{"formula": "Cu2Pt3Rh2", "sg": "R3m", "xc": "DFT-PBEsol", "conventional cell volume (hexagonal axes) [Å³]": 287.8, "number of atoms in the cell": 21, "volume per atom [Å³]": 13.71}
{"formula": "Ta3NbW2C3", "sg": "P3m1", "xc": "DFT-HSE06", "volume of the conventional unit cell (9 atoms) [Å³]": 119.4}
{"formula": "SnPd2Mn", "sg": "Fm-3m", "xc": "optPBE-vdW", "cell volume [Å³]": 267.5, "number of atoms in the cell": 16}
{"formula": "Co2BeO4", "sg": "Pnma", "xc": "DFT-HSE06", "unit cell volume (28 atoms) [Å³]": 224.6, "volume per atom [Å³]": 8.020}
{"formula": "Hf6RuMo11O48", "sg": "Cm", "xc": "r²SCAN+rVV10", "conventional cell volume [Å³]": 1977, "number of atoms in the cell": 132}
{"formula": "Al2GaCuIr2Ti3", "sg": "Amm2", "xc": "DFT-r2SCAN", "unit-cell volume (18 atoms) [Å³]": 266.3}
{"formula": "GaCo4Y", "sg": "F-43m", "xc": "DFT-PBEsol", "unit cell volume (Z = 4) [Å³]": 316.5}
{"formula": "FeNbHf", "sg": "Imma", "xc": "DFT-HSE06", "unit cell volume [Å³]": 198.2, "number of atoms in the cell": 12}
{"formula": "AlMn5Cr4", "sg": "P4/mmm", "xc": "DFT-r2SCAN", "cell volume [Å³]": 141.9, "number of atoms in the cell": 10, "volume per atom [Å³]": 14.19}
{"formula": "Sn4PbBa", "sg": "P6/mmm", "xc": "DFT-r2SCAN", "cell volume [Å³]": 186.4, "number of formula units Z": 1}
{"formula": "BiAgRbCs", "sg": "P2_1/m", "xc": "r²SCAN+rVV10", "unit cell volume [Å³]": 323.0, "number of atoms in the cell": 8}
{"formula": "NdLi3As2", "sg": "P-3m1", "xc": "DFT-r2SCAN", "unit-cell volume [Å³]": 111.3, "number of atoms in the cell": 6}